Computed values

- tetragonal Cu₈P in I4/mmm, no. 139: r2SCAN formation energy relative to the convex hull 46 meV per atom, cohesive energy 3.83 eV/atom, Fermi-level density of states 0.31 per eV per atom, γ_band 6.48 mJ/(mol K²), ρ 8.60 g cm⁻³
- Ba3Bi2ThO9 in P-3m1: r2SCAN formation energy relative to the convex hull 55 meV per atom, cohesive energy 5.31 eV/atom, Fermi-level density of states 0.03 per eV per atom, γ_band 0.9 mJ/(mol K²), ρ 7.64 g cm⁻³, energy of formation including the spin-orbit interaction -2.436 eV/atom
- fluorite-type PtIn₂: PET-OMAD-S (machine-learned potential) mean coefficient of linear thermal expansion at T = 300 K 12.41 ppm/°C, mean Gruneisen parameter ⟨γ⟩ (300 K) 1.962, molar heat capacity at constant pressure and 300 K 74.55 J/(mol K), S_298.15 129.66 J/(mol K)
- hexagonal SrNi₃In₂ in P6/mmm, no. 191: r2SCAN formation energy relative to the convex hull 146 meV per atom, cohesive energy 3.59 eV/atom, Fermi-level density of states 0.33 per eV per atom, γ_band 4.74 mJ/(mol K²), ρ 7.40 g cm⁻³
- tetragonal YMg₂Pt₂ in I4/mmm, no. 139: r2SCAN formation energy relative to the convex hull 53 meV per atom, cohesive energy 4.71 eV/atom, Fermi-level density of states 0.45 per eV per atom, γ_band 5.35 mJ/(mol K²), ρ 8.84 g cm⁻³, energy of formation including the spin-orbit interaction -0.905 eV/atom
- monoclinic La₂Ir₂Si₂B in C2/m, no. 12: r2SCAN formation energy relative to the convex hull 18 meV per atom, cohesive energy 6.38 eV/atom, Fermi-level density of states 0.35 per eV per atom, γ_band 5.81 mJ/(mol K²), ρ 8.84 g cm⁻³, energy of formation including the spin-orbit interaction -1.001 eV/atom
- orthorhombic Ho₃Pd₄Ge₄ in Immm, no. 71: ab initio molecular dynamics (r2SCAN, at a learned potential's melting point) ΔH_fus (AIMD) 273 kJ/mol, volume expansion on melting ΔV/V_s 6.3 %, volume of the solid at the calculated melting point from ab initio molecular dynamics 19.71 Å³ per atom, ρ_liq at the calculated T_m (AIMD) 8.72 g cm⁻³, liquid-phase diffusion constant ⟨D⟩ averaged over all atoms at the computed melting point, from DFT-MD 1.3 10⁻⁵ cm²/s, liquid-phase Fermi-level DOS from first-principles molecular dynamics at the computed melting point 0.46 per eV and atom
- hexagonal barium oxychloride (Ba₄OCl₆) in P6₃mc, no. 186: r2SCAN+rVV10 C_v(50 K) 111 J/(mol K), C_v(100 K) 198 J/(mol K), C_v(200 K) 249 J/(mol K), C_v(298 K) 262 J/(mol K), C_v(600 K) 271 J/(mol K), C_v(1000 K) 273 J/(mol K)
- monoclinic KVS₃ in P2₁/m, no. 11: r2SCAN+rVV10 formation energy relative to the convex hull 66 meV per atom, cohesive energy 4.12 eV/atom, Fermi-level density of states 0.06 per eV per atom, γ_band 0.70 mJ/(mol K²), ρ 2.58 g cm⁻³
- monoclinic La₃Ir₄Ga₂ in C2/m, no. 12: r2SCAN formation energy relative to the convex hull 78 meV per atom, cohesive energy 5.86 eV/atom, Fermi-level density of states 0.58 per eV per atom, γ_band 12.33 mJ/(mol K²), ρ 11.36 g cm⁻³, energy of formation including the spin-orbit interaction -0.738 eV/atom
- tetragonal Mg₃NbIr₄ in P4/mmm, no. 123: PBEsol+DMFT electronic specific heat coefficient 4.064 mJ/(mol K²)
- CuSnBi in F-43m: r2SCAN (remark: doubtful: differences from other cells or methods may come from unequal k-meshes, smearings or other settings) mean coefficient of linear thermal expansion at T = 300 K 20.94 ppm/°C, mean Gruneisen parameter ⟨γ⟩ (300 K) 2.513, molar heat capacity at constant pressure and 300 K 77.16 J/(mol K), S_298.15 149.55 J/(mol K)
- orthorhombic WCoP in Pnma, no. 62: r2SCAN formation energy relative to the convex hull 7 meV per atom, cohesive energy 5.73 eV/atom, Fermi-level density of states 0.37 per eV per atom, γ_band 2.64 mJ/(mol K²), ρ 12.68 g cm⁻³, energy of formation including the spin-orbit interaction -0.350 eV/atom
- rhombohedral TiNb₂In₂ in R3̄m, no. 166: r2SCAN formation energy relative to the convex hull 76 meV per atom, cohesive energy 4.56 eV/atom, Fermi-level density of states 0.50 per eV per atom, γ_band 5.95 mJ/(mol K²), ρ 8.04 g cm⁻³
- tetragonal KLiS in P4/nmm, no. 129: r2SCAN C_v(50 K) 16.2 J/(mol K), C_v(100 K) 39.6 J/(mol K), C_v(200 K) 60.6 J/(mol K), C_v(298 K) 67.8 J/(mol K), C_v(600 K) 72.9 J/(mol K), C_v(1000 K) 74.1 J/(mol K)
- tetragonal YScRuIn in P4mm, no. 99: r2SCAN formation energy relative to the convex hull 20 meV per atom, cohesive energy 4.80 eV/atom, Fermi-level density of states 0.39 per eV per atom, γ_band 3.64 mJ/(mol K²), ρ 6.84 g cm⁻³
- orthorhombic Y₃NiSn₂ in Pnma, no. 62: PBEsol+DMFT at 600 K with a fixed double counting DMFT magnetic-ion character of the band-edge states (lesser of the two edge values, 0 if there is no gap or a broad band defines it) 0.00 %, electronic heat capacity coefficient by DMFT 9.48 mJ/(mol K²)
- cubic Rh₂ZnGe in Fm3̄m, no. 225: PBEsol+DMFT electronic specific heat coefficient 4.108 mJ/(mol K²)
- Pd2AuZn9 in P4/mmm: r2SCAN formation energy relative to the convex hull 28 meV per atom, cohesive energy 2.36 eV/atom, Fermi-level density of states 0.28 per eV per atom, γ_band 8.0 mJ/(mol K²), ρ 9.74 g cm⁻³, energy of formation including the spin-orbit interaction -0.285 eV/atom
- monoclinic Fe₃Zn₂₂ in C2/m, no. 12: r2SCAN formation energy relative to the convex hull 11 meV per atom, cohesive energy 1.86 eV/atom, Fermi-level density of states 0.26 per eV per atom, γ_band 15.2 mJ/(mol K²), ρ 7.63 g cm⁻³
- monoclinic Rb₃VO(CO₃)(O₂)₂ in Cm, no. 8: r2SCAN phonon entropy at 50 K 51 J/(mol K), phonon entropy at 100 K 127 J/(mol K), phonon entropy at 200 K 247 J/(mol K), phonon entropy at 298 K 335 J/(mol K), phonon entropy at 600 K 520 J/(mol K), phonon entropy at 1000 K 673 J/(mol K)
- SrCa(O2)2 in C2: r2SCAN, harmonic, at constant volume C_v (r2SCAN, harmonic, T = 298 K) 122.4 J/(mol K)
- tetragonal ScTi₂Fe₃ in P4/mmm, no. 123: PBEsol+DMFT electronic specific heat coefficient 13.050 mJ/(mol K²)
- tetragonal CrFe₂Co in I4̄m2, no. 119, lattice fixed to that of CrFe₂Rh: PBEsol+DMFT electronic specific heat coefficient 46.24 mJ/(mol K²)